At the r2SCAN level, Nb2WMn (Fm-3m) shows an E_f of 0.05 eV per atom. According to r2SCAN, Cu₃S₂Se (No. 160) has a K0 of 86 GPa. At the r2SCAN+rVV10 level, Hg2AsF6 (C2/m) (remark: metallic, and in good metals electrons carry most of the heat) shows a ratio of bulk to shear moduli (K/G) of 3.42, a P-wave velocity VP of 2.30 km/s, a transverse acoustic velocity of 1.06 km/s, an average speed of sound of 1.19 km/s, a TD of 141 K and a minimum lattice thermal conductivity of 0.39 W m-1 K-1. At the r2SCAN level, YSb3O9 (P21/m) shows an E_f of -1.99 eV per atom. At the r2SCAN level, the (110) MgMnRhPt surface (No. 216) (film thickness 8.6 Å) (remark: doubtful: it includes the strain energy of another functional's geometry) shows an E_surf of 1.75 J/m^2. At the r2SCAN level, CaPbGeO₅ (No. 15) shows an electric field gradient (EFG) Vzz at germanium nuclei of 2.75 ×10²¹ V/m², an EFG asymmetry (Ge) of 0.84, a magnitude of the Ge quadrupole coupling constant of 13.0 MHz and a highest ν_NQR(Ge) of 2.04 MHz. According to HSE06, Ca on the Dy site (Ca_Dy) in B-type Dy₂O₃ (atomic position 4i: 0.47, 0, 0.19) (remark: further charges may be stable; 4f levels left out) has an E(1+/1-) - E_VBM of 0.73 eV and an E_CBM - E(1+/1-) of 4.83 eV. At the r2SCAN+rVV10 level, C₂₈H₂₀N₂O₄ (No. 2) shows a C 2p orbital occupancy per atom of 2.7, a centroid of the occupied C 2p PDOS (E_VBM = 0) of -4.96 eV, a H 1s orbital occupancy per atom of 0.7, a centroid of the occupied H 1s PDOS (E_VBM = 0) of -5.89 eV, an O 2p orbital occupancy per atom of 4.4 and a centroid of the occupied O 2p PDOS (E_VBM = 0) of -4.43 eV.